First-principles data

formula & space group & case & theory & remark & result \\
\hline
CsBiCl$_2$F$_2$ & Cmcm & - & r2SCAN+rVV10 & - & formation energy per atom -2.2 eV per atom \\
MgZnSe$_2$ & P3m1 & +2% biaxial strain in the (0001) plane & WC & - & calculated electronic band gap 1.3 eV \\
RbNaTe & P4/nmm & - & HSE06+D3 & - & atomic volume 34 Å3/atom \\
Ga$_2$PAs & R$\bar{3}$m & - & PBE & - & atomic volume 19 Å3/atom \\
Co$_2$ZrSi$_2$ & I4/mmm & at 15 GPa & PET-OMAD-S (machine-learned potential) & - & bulk modulus B 249 GPa \\
FeZrOF$_5$ & Imma & - & PBE & - & formation energy per atom -2.9 eV per atom \\
CoNiSi$_4$ & P4/mmm & - & PBEsol & doubtful: it includes the strain energy of another functional's geometry & energy relative to the composition-weighted average of NiSi$_2$ and CoSi$_2$ in their Fm$\bar{3}$m forms -41.01 meV atom⁻¹ \\
Li2NiN & P6/mmm & - & r²SCAN & the magnetic order is undecided & absolute spin polarisation at the Fermi level 4 %; energy of the lowest non-ferromagnetic order relative to the ferromagnetic state 0.0 meV per magnetic atom \\